Computed values

Mg4Ir2GaSi (P-6m2) by DFT-r2SCAN => colour parameter L* 77, a* -2, b* coordinate in CIELAB colour space 3, C* value in CIELAB color space 3
K3AgAu3 (Cmcm) by r2SCAN, for the best-conducting or the mean polarisation => lowest plasmon resonance energy (max-conductivity or avg. polarization) 5.80 eV
Ca5SnSe6 (C2/m, monoclinic) by r2SCAN+rVV10 => pressure coefficient of the highest-frequency mode 5.0 cm-1/GPa, mode Grüneisen parameter γ of the highest optical phonon 1.13, γ_min for phonon modes with ω ≥ 50 cm-1 0.0, modulus of volume elasticity 54 GPa
Sr6CaMg (I4/mmm, tetragonal) by DFT-r2SCAN => Sr 4d partial density of states at the Fermi level per eV per Sr atom 0.83, Ca 3d partial density of states at the Fermi level per eV per Ca atom 0.58
Ba2CaSnTe4 (P2/m, monoclinic) by r2SCAN+rVV10 shifted to the HSE06 gap => long-wavelength limit of the optical refractive index n∞ 2.78, electronic dielectric constant 7.75, refractive index at 589 nm 3.21, birefringence in the long-wavelength limit 0.068, Δn(589 nm) 0.149, direct absorption edge (α = 1 μm⁻¹) 2.47 eV
MgBe2Se3 (Cc) by DFT-HSE06 => calculated smallest valence-to-conduction band separation at the same k-point 3.85 eV, calculated Eg (with SOC) 3.43 eV, calculated lowest direct energy gap with spin–orbit effects 3.84 eV
MgPtCuAl (F-43m, cubic) by DFT-r2SCAN => Fermi-level density of states g(EF) in the presence of SOC 0.28 per eV per atom, cohesive energy including spin-orbit coupling 4.22 eV per atom
Fe3Rh2 (P4/mmm, tetragonal) by r2SCAN+SOC => magnetic polarization J (spin only) 2.05 T; vs observed: Fe0.6Rh0.4 (alloy): saturation moment per atom = 2.26 μB (0 K)
body-centered cubic sodium by vdW-DF3-opt2 => bulk modulus 8 GPa; vs observed: bulk modulus = 6.4 GPa (bcc)
Fe3CoSi4 (R3, rhombohedral) by DFT-PBEsol => transverse sound velocity vt of the polycrystalline aggregate 4.470 km s⁻¹, Debye temperature (elastic) 671.5 K
AgIn5Te8 (P-42m, tetragonal), Sb on the Te site (next to 1 Ag and 2 In), on 1 of 16 sublattice sites by r2SCAN+SOC (remark: doubtful: it includes the strain energy of another functional's geometry) => ΔE_sub 1.13 eV
Hf2MoPd (P4/mmm, tetragonal) by PET-MAD-S 1.6 (machine-learned potential) => C44 53.70 GPa, isotropic Poisson ratio (VRH) 0.340, polycrystalline longitudinal elastic wave velocity vl 4.006 km s⁻¹, transverse sound velocity vt of the polycrystalline aggregate 1.971 km s⁻¹, Debye temperature (elastic) 250.7 K
D023 MnPd3 (I4/mmm, tetragonal) by DFT-r2SCAN => μ_0M (r2SCAN) 0.00 T
KLiAg2Cl4 (I222, orthorhombic) by r2SCAN+rVV10 => magnitude of the Li quadrupole coupling constant 0.052 MHz, position of the highest-frequency peak in the lithium NQR spectrum 0.027 MHz, principal EFG component Vzz at the Ag site -11.2 ×10²¹ V/m², quadrupole asymmetry parameter for silver 1, principal EFG component Vzz at the Cl site 8.75 ×10²¹ V/m², quadrupole asymmetry parameter for chlorine 0.26
SrPdF6 (R-3m, rhombohedral) by DFT-r2SCAN => shortest Pd–F bond length 1.91 Å, shortest Sr–F bond length 2.69 Å
La2AlN3 (C2/c, monoclinic) by DFT-r2SCAN => average Bader charge of La 1.85 e, average Bader charge of Al 2.45 e, average Bader charge of N -2.05 e
Ag4AuTe5 (I4/m, tetragonal) by r2SCAN+rVV10 => DOS at EF 0.49 per eV per atom
CaLa8Rh4 (C2/m, monoclinic) by DFT-r2SCAN => 5d orbital population per La atom (occupied states) 2.1, occupied La 5d band centre relative to EF -1.84 eV, 4f orbital population per La atom (occupied states) 0.2, occupied La 4f band centre relative to EF -2.26 eV, 4d orbital population per Rh atom (occupied states) 8.3, occupied Rh 4d band centre relative to EF -2.92 eV
wurtzite aluminum antimonide, Al on the Sb site by r2SCAN+rVV10 with HSE06 band edges (remark: further charges may be stable) => unpaired-spin count for q = -1 1, unpaired-spin count for q = -2 0.00
Nb3TeAt7 (P3m1, trigonal) by r2SCAN+rVV10 => shortest Nb–Te bond length 2.71 Å, shortest Nb–At bond length 2.84 Å
MgCdTeSe (I212121), holes by HSE06+SOC => Seebeck coefficient S at T = 600 K and doping concentration 1e+18 cm⁻³ 601 μV K⁻¹, Seebeck coefficient S at T = 600 K and doping concentration 1e+19 cm⁻³ 406 μV K⁻¹, Seebeck coefficient S at T = 600 K and doping concentration 1e+20 cm⁻³ 234 μV K⁻¹, Seebeck coefficient S at T = 600 K and doping concentration 1e+21 cm⁻³ 112 μV K⁻¹
YScPtCu (Amm2, orthorhombic) by DFT-r2SCAN => Drude plasma energy ħΩ_p 3.79 eV, RMS Fermi velocity 4.20 ×10⁵ m/s, ρ0λ product 15.8 ×10⁻¹⁶ Ω m², smallest intraband plasma frequency 3.10 eV, largest principal value of ωp 4.17 eV, electrical resistivity times electron mean free path (ρ·λ) for transport along the best axis 13.2 ×10⁻¹⁶ Ω m²
Mg3Rh2CuIn3 (P-62m, hexagonal) by DFT-r2SCAN => Drude plasma energy ħΩ_p 4.97 eV, RMS Fermi velocity 6.50 ×10⁵ m/s, ρ0λ product 13.8 ×10⁻¹⁶ Ω m², smallest intraband plasma frequency 4.67 eV, largest principal value of ωp 5.12 eV, electrical resistivity times electron mean free path (ρ·λ) for transport along the best axis 13.7 ×10⁻¹⁶ Ω m²
Cu8In3Sn (R3m, rhombohedral) by DFT-PBEsol => cell volume per atom 14.6 Å^3/atom
KNa3Au2Sb2 (Pm, monoclinic), 121Sb Mössbauer parameters by r2SCAN+rVV10 => site-averaged isomer shift δIS (rel. to InSb) 0.87 mm/s
(112) AgZnInTe3 surface (Cm, monoclinic), outermost layer AgZnInTe3, subsurface AgZnInTe3, from the bulk band edges by DFT-HSE06 => VBM depth below vacuum 5.07 eV
NaFeN (P2_1/c, monoclinic) by DFT-r2SCAN => valence-band hole effective mass at an angle of 13° to c 1.3 mₑ, mh* along b 1.8 mₑ, hole effective mass at 13° from the normal to the bc plane 6.2 mₑ
Sr2OTe (P4/nmm, tetragonal) by DFT-HSE06 => calculated lowest direct bandgap 2.843 eV
GeSi5N8 (F-43m), at 2 GPa by DD-r2SCANH => calculated lowest direct bandgap 5.538 eV
perovskite cesium cadmium fluoride by DFT-r2SCAN => ΔE(VB1–VB2) 0.00 eV
YRh3Ge2 (P6/mmm, hexagonal) by DFT-r2SCAN => calculated electronic band gap 0.00 eV
CaTm3HO2F6 (P2_1/m, monoclinic) by DFT-r2SCAN => heat of formation -3.91 eV per atom